First-principles data

According to r2SCAN+rVV10, a-SiCN:H (40 at.% Si, 19 at.% C, 30 at.% N and 11 at.% H, 2.540 g/cm3) (remark: a learned potential made the glass) has a Young's modulus (Y) of 202.381 GPa, an average bond length of 1.823 Å, a per-atom formation energy of -0.462 eV atom⁻¹ and a hydrostatic pressure P of -5.727 GPa.
According to r2SCAN+rVV10, amorphous H42B23N23C12 at 2.002 g/cm³ (remark: a learned potential made the glass) has a Young's modulus (Y) of 134 GPa, a mean coordination of 3.43, an average bond length of 1.486 Å, a per-atom formation energy of -0.425 eV atom⁻¹ and a hydrostatic pressure P of 9.9 GPa.
According to r2SCAN+rVV10, a-BC (atomic ratio B:C = 5:95, 3.399 g/cm3) (remark: a learned potential made the glass) has a Young's modulus (Y) of 934 GPa, a mean coordination of 3.94, an average bond length of 1.532 Å, a per-atom formation energy of 0.554 eV atom⁻¹ and a hydrostatic pressure P of 21 GPa.